Calculated properties

According to PBEsol+D3(BJ), cubic aluminium phosphide has a volume of the conventional unit cell (8 atoms) of 162.1 Å³.
At the r2SCAN+rVV10 level, CaIr2B2 (Fddd, No. 70) shows a cell volume (40 atoms) of 581.6 Å³.
At the PET-OMAD-S (machine-learned potential) level, Sc3C2Cl (P-3m1, No. 164) shows a conventional cell volume of 87.19 Å³ and a number of atoms in the cell of 6.
At the WC level, ScInN2 (R-3m, No. 166) shows a volume of the conventional unit cell (hexagonal axes) of 142.2 Å³ and a number of atoms in the cell of 12.
At the r²SCAN level, Pt3InC (Pm-3m, No. 221) shows a unit-cell volume (Z = 1) of 75.32 Å³.
At the r²SCAN level, chromium(I) hydride (P63/mmc, No. 194) shows a volume of the conventional unit cell of 31.12 Å³ and a number of formula units Z of 2.
According to HSE06, PtSn (Pnma, No. 62) has a cell volume V (8 atoms) of 154.7 Å³.
According to SevenNet-0 (machine-learned potential), Zr5VC6 (C2/m, No. 12) has a unit cell volume (24 atoms) of 302.6 Å³.
At the r²SCAN level, CaRe9Ru50 (P-62m, No. 189) shows a volume of the conventional unit cell (60 atoms) of 827.4 Å³.
At the HSE03 level, LiMgLaPd2 (F222, No. 22) shows a unit cell volume (20 atoms) of 411.9 Å³.
According to r2SCAN+D4, marcasite-type ruthenium diarsenide (Pnnm, No. 58) has a unit cell volume of 100.2 Å³ and a number of formula units Z of 2.
According to MACE-MPA-0 (machine-learned potential), BaSrZr2O6 (P4/mmm, No. 123) has a volume of the conventional unit cell of 151.0 Å³, a number of atoms in the cell of 10 and a volume per atom of 15.10 Å³.
At the vdW-DF3-opt1 level, ZrNi4Zn2Ge (P4/mmm, No. 123) shows a unit cell volume of 102.5 Å³ and a number of formula units Z of 1.
According to r²SCAN, SnGe3C4 (Amm2, No. 38) has a unit cell volume of 216.8 Å³, a number of atoms in the cell of 16 and a volume per atom of 13.55 Å³.
According to HSE06, IrSbTe (Pmn21, No. 31) has a unit cell volume (Z = 2) of 136.9 Å³.
According to r²SCAN, YZnGa3 (I4mm, No. 107) has a conventional cell volume (Z = 2) of 184.6 Å³.
At the r2SCAN-L level, Al3B3P4As2 (P3m1, No. 156) shows a volume of the conventional unit cell (Z = 1) of 200.2 Å³.
At the PBEsol level, In3Al3PSb5 (P3m1, No. 156) shows a unit cell volume of 363.5 Å³, a number of atoms in the cell of 12 and a volume per atom of 30.29 Å³.
At the MACE-MPA-0 (machine-learned potential) level, Ba2TiSnO6 (P4/mmm, No. 123) shows a conventional cell volume of 138.3 Å³ and a number of atoms in the cell of 10.
At the r²SCAN level, GdOH (R-3m, No. 166) shows a unit cell volume (hexagonal axes, Z = 6) of 239.0 Å³ and a volume per atom of 13.28 Å³.
According to PET-OMat-S (machine-learned potential), Lu4SiSe3 (I4/mmm, No. 139) has a cell volume (Z = 2) of 363.6 Å³ and a volume per atom of 22.73 Å³.
According to r2SCAN+rVV10, Ba2HTeF (I-4m2, No. 119) has a unit-cell volume of 263.2 Å³, a number of atoms in the cell of 10 and a volume per atom of 26.32 Å³.
According to r²SCAN, Zn3Al2 (R-3m, No. 166) has a unit-cell volume (hexagonal axes) of 226.5 Å³, a number of formula units Z of 3 and a volume per atom of 15.10 Å³.
At the LDA level, YCo4Ga (F-43m, No. 216) (remark: doubtful) shows a unit-cell volume (Z = 4) of 303.4 Å³.